Rh4PdBe5 (space group P4/mmm) was studied in r2SCAN, where its hull distance equals 2 meV/atom, its cohesion energy equals 5.14 eV atom⁻¹, its DOS at the Fermi level equals 0.41 per eV per atom, its unrenormalised electronic heat capacity coefficient equals 9.6 mJ/(mol K²) and its ρ_calc equals 8.77 g/cm^3.
MoZrBa2O6 (space group I4/mmm, #139) was studied in r²SCAN+U, where its vibrational entropy S_vib at T = 50 K equals 18 J/(mol K), its vibrational entropy S_vib at T = 100 K equals 66 J/(mol K), its vibrational entropy S_vib at T = 200 K equals 162 J/(mol K), its vibrational entropy S_vib at T = 298 K equals 238 J/(mol K), its vibrational entropy S_vib at T = 600 K equals 394 J/(mol K) and its vibrational entropy S_vib at T = 1000 K equals 517 J/(mol K).
Co8VZr3 (space group R3m, #160) was studied in r2SCAN, where its hull distance equals 59 meV/atom, its cohesion energy equals 5.13 eV atom⁻¹, its DOS at the Fermi level equals 0.95 per eV per atom, its unrenormalised electronic heat capacity coefficient equals 27.0 mJ/(mol K²) and its ρ_calc equals 8.18 g/cm^3.
Within r2SCAN, amorphous tungsten-tantalum-boron alloy (50 at.% W, 24 at.% Ta and 26 at.% B) (remark: a learned potential made the glass) is found to have a vibrational entropy at 300 K of 3.62 k_B per atom and a zero-point energy (ZPE) of 45.2 meV/atom.